Computed values

LaAuZn3 in I4mm was studied in DFT (r2SCAN), where its reflectivity at 450 nm equals 52 %, its reflectivity at 550 nm equals 59 %, its reflectivity at 633 nm equals 62 % and its reflectivity at 650 nm equals 65 %.
Within r²SCAN+rVV10 with HSE06 band edges, Zn2PN3(100) (Cmc2_1) on Ba2ZrO4(110) (I4/mmm) is found to have a valence band step from Ba2ZrO4 to Zn2PN3 of 1.17 eV and a conduction band step from Ba2ZrO4 to Zn2PN3 of 0.77 eV.
CoSn-type NiIn was studied in DFT (r2SCAN), where its F_vib including zero-point energy at 50 K equals 28 meV per atom, its F_vib including zero-point energy at 100 K equals 24 meV per atom, its F_vib including zero-point energy at 200 K equals 4 meV per atom, its F_vib including zero-point energy at 298 K equals -28 meV per atom, its F_vib including zero-point energy at 600 K equals -167 meV per atom and its F_vib including zero-point energy at 1000 K equals -412 meV per atom.
Within r²SCAN+rVV10, orthorhombic CsAgS in Cmcm is found to have a ΔE(VB1–VB2) of 0.59 eV.
orthorhombic Nb2WCo4Ag in Pmmm ([100] axis strained uniaxially by +1.5%) was studied in DFT-PBEsol, where its volume per atom equals 13.2 Å³/atom.
The (10-10) surface of GaBiTe2 in R-3m (5.1 Å film) was studied in TASK, where its surface electron affinity χ equals 4.00 eV.
Cl_O in O1-nickel(IV) oxide in P-3m1 (in equilibrium with the host's decomposition products) was studied in r²SCAN+rVV10 with HSE06 band edges, where its ΔHf (EF = E_VBM + Eg/2) equals 2.08 eV.
tetragonal Bi3O2Se3 in I4/mmm was studied in r²SCAN shifted to the HSE06 gap+SOC, where its calculated absorption threshold measured from the band-gap energy equals 0.15 eV, its coefficient of direct absorption for 589 nm light equals 43 per μm and its ideal solar cell efficiency η (thickness L = 0.5 μm, direct absorption) equals 10.5 %.
Ca2PtGe in P21/m was studied in DFT (r2SCAN), where its formation energy equals -0.87 eV per atom.
TaW2Mo3 in P4/mmm was studied in DFT (r2SCAN) (remark: metallic, and in good metals electrons carry most of the heat), where its electronic contribution to the thermal conductivity at room temperature (Wiedemann–Franz law) equals 150 W/mK, its Pugh ratio (K/G) equals 2.16, its longitudinal speed of sound equals 5.58 km/s, its transverse speed of sound equals 2.99 km/s, its average elastic wave velocity vm equals 3.34 km/s, its T_Debye equals 394 K and its minimum lattice thermal conductivity equals 1.0 W/mK.
Within r²SCAN+rVV10, rhombohedral Tb2SnI2 in R-3m is found to have an electron occupation of the 5p subshell per iodine atom of 5.3 and an occupied I 5p band center relative to the valence band maximum of -3.98 eV.
Bi3AsS6 in Cmc21 was studied in r²SCAN+rVV10 shifted to the HSE06 gap, where its calculated absorption threshold measured from the band-gap energy equals 0.13 eV, its optical absorption edge at 10 μm⁻¹ (direct transitions only) equals 2.21 eV, its coefficient of direct absorption for 589 nm light equals 5.4 per μm and its ideal solar cell efficiency η (thickness L = 0.5 μm, direct absorption) equals 19.4 %.
Within SevenNet-l3i5 (machine-learned potential), orthorhombic MgZnIn4Si2N8 in Amm2 is found to have a volume per atom of 13.2 Å³/atom.
Within DFT (r2SCAN), LaMnGe2 in P21/m is found to have a zz component of the La electric-field-gradient tensor in its principal axis system of 1.61 ×10²¹ V/m², an asymmetry parameter of the electric field gradient at La of 0.43, a modulus of the lanthanum nuclear quadrupole coupling e²Qq/h of 8.04 MHz, a La NQR frequency ν_NQR (highest line) of 1.69 MHz, a zz component of the Mn electric-field-gradient tensor in its principal axis system of 1.27 ×10²¹ V/m² and an asymmetry parameter of the electric field gradient at Mn of 0.64.
Nb3SI3Cl4 in P3m1 was studied in r²SCAN+rVV10 shifted to the HSE06 gap, where its ordinary refractive index at 589 nm equals 2.83 and its c-axis refractive index at 589 nm equals 2.78.
Within hybrid DFT (HSE06), N on O's site in Y4GeO8 in Pnma (site 4c at 0.4 0.25 0.31) is found to have a (3+/2+) level relative to the valence band maximum of 0.84 eV, a (3+/2+) level's depth below the conduction band minimum of 4.16 eV, a (2+/+) level relative to the valence band maximum of 0.96 eV, a (2+/+) level's depth below the conduction band minimum of 4.05 eV, a (+/−) level relative to the valence band maximum of 1.65 eV and a (+/−) level's depth below the conduction band minimum of 3.35 eV.
rhombohedral SrGe2P2 in R-3m was studied in optB88-vdW, where its density of states within about 0.4 eV of the Fermi energy equals 0.090 states/eV per atom.
Within hybrid DFT (HSE06), Cr_Mg in Ca10Mg10Si20O60 glass (remark: this method failed its lab check; a learned potential made the glass; HSE06 spreads holes too much in silica) is found to have a CTL standard deviation across sites, (+2/+1), relative to E_VBM of 0.60 eV, a CTL standard deviation across sites, (+1/0), relative to E_VBM of 0.71 eV and a CTL standard deviation across sites, (0/-1), relative to E_VBM of 0.39 eV.
trigonal LiYTe2 in P3m1 was studied in DD-r²SCANH, where its calculated E_gap equals 2.40 eV.
trigonal Sc3AgAu2Al3 in P31c was studied in HISS, where its volume per atom equals 18.4 Å³/atom.
Within r²SCAN with HSE06 band edges, Ta vacancy in Ba2LaTaO6 in C2/m (in the growth that favours it most) (remark: further charges may be stable) is found to have a ΔHf (EF = E_VBM + Eg/2) of 3.85 eV.
Within DFT (r2SCAN), cubic dicalcium nitride hydride in Fd-3m is found to have an average energy of the polar longitudinal-optic modes of 84 meV.
trigonal PbUCl6 in P-31c was studied in r²SCAN+U, where its local magnetic moment on U equals 1.89 μ_B.
InGaSeS in P-3m1 (at 600 K) was studied in r²SCAN+rVV10, where its lattice thermal conductivity equals 6.0 W/mK, its isotopically pure κph equals 6.0 W/mK, its κ_lat (grain size 100 nm) equals 3.9 W/mK, its thermal diffusivity α (lattice only) equals 3.7 mm²/s, its isochoric heat capacity per unit volume equals 1.59 MJ/(m³ K) and its Cv-weighted anharmonic phonon linewidth as % of frequency equals 1.5.